Simulation summary

compound, space group, method, result
TiMo₆, R3̄m, GAM, "unit cell volume (hexagonal axes, Z = 3) 330.0 Å³; volume per atom 15.72 Å³"
Fe₃Co₄Ge₂, P3̄m1, r2SCAN, unit-cell volume 104.3 Å³; number of atoms in the cell 9
Ti₂SiO₆, P3̄1m, r2SCAN, volume of the unit cell (Z = 1) 82.54 Å³
Rb₂CeI₆, P2₁/c, r2SCAN+rVV10, unit cell volume (18 atoms) 802.1 Å³
BN, Fmm2, rVV10, unit cell volume (Z = 4) 72.83 Å³
Ge7C, Amm2, GFN1-xTB (tight binding), unit-cell volume (Z = 2) 343.3 Å³
Nb2AlC MAX phase, P63/mmc, PBE, unit cell volume 116.9 Å³; number of formula units Z 2
NbP, P-6m2, PBEsol, cell volume 31.13 Å³; number of formula units Z 1; volume per atom 15.56 Å³
GaAl₂PBi₂, P3m1, PBEsol, conventional cell volume (Z = 1) 167.1 Å³
CaMgSiO₄ olivine, -, r2SCAN+D3, unit cell volume 335.7 Å³; number of formula units Z 4
TiTa2Mo4, C2/m, EAM (force field), unit-cell volume (14 atoms) 229.6 Å³; volume per atom 16.40 Å³
SrCaNi₂C₂, Fmmm, PET-OMat-S (machine-learned potential), volume of the conventional unit cell 820.6 Å³; number of atoms in the cell 48
W2MoN6, Cmcm, r2SCAN, unit cell volume (36 atoms) 341.6 Å³; volume per atom 9.490 Å³
Ti₂V₂C₃N, R3̄m, vdW-DF2, volume of the conventional unit cell (hexagonal axes) 238.3 Å³; number of atoms in the cell 24
MnNiIrPt, Pmmm, r2SCAN, unit cell volume 53.45 Å³; number of formula units Z 1
MoRe₃B₄, P3m1, r2SCAN, cell volume (8 atoms) 86.16 Å³
Ca₂PtNiGe₂, P4̄m2, r2SCAN+rVV10, unit-cell volume (6 atoms) 119.2 Å³; volume per atom 19.87 Å³
TaNb3Bi4, Pmm2, PET-MAD-S 1.6 (machine-learned potential), cell volume V (8 atoms) 183.9 Å³; volume per atom 22.99 Å³
Ti₁₆Ge₇WO₄₈, P222, HSE06, cell volume V 1425 Å³; number of formula units Z 1; volume per atom 19.79 Å³
Hf4TaW3Si4, I-42m, MACE-MPA-0 (machine-learned potential), unit cell volume 411.9 Å³; number of atoms in the cell 24; volume per atom 17.16 Å³
α-Si₃N₄, -, GFN1-xTB (tight binding), cell volume V 320.0 Å³; number of atoms in the cell 28; volume per atom 11.43 Å³
NbTe₄, P4/mcc, PBEsol, volume of the conventional unit cell 285.7 Å³; number of formula units Z 2
rock-salt CdS, Fm-3m, PBEsol, cell volume V 158.2 Å³; number of formula units Z 4
LiCuO, I4/mmm, PBE, unit cell volume 280.1 Å³; number of atoms in the cell 24
Lu₃InC, Pm3̄m, PET-MAD-S 1.6 (machine-learned potential), conventional cell volume (Z = 1) 106.6 Å³
C-type Pu₂O₃, -, r2SCAN, unit-cell volume 1330 Å³; number of formula units Z 16
Y₄Rh₃, I4̄3d, revTPSS, unit cell volume 617.7 Å³; number of atoms in the cell 28
TiMnRhPb, F4̄3m, SCAN, volume of the unit cell (16 atoms) 242.8 Å³; volume per atom 15.17 Å³
GaInN₂, P3m1, PBEsol, cell volume V 53.59 Å³; number of formula units Z 1
PbSnGePAs, P1, PET-MAD-S 1.6 (machine-learned potential), unit cell volume (Z = 1) 134.7 Å³
K₃Cl₂Br, P3̄m1, PBEsol, unit cell volume 165.2 Å³; number of formula units Z 1
Mg₄PdPt₂, R3̄m, PBEsol, unit-cell volume (hexagonal axes) 363.8 Å³; number of atoms in the cell 21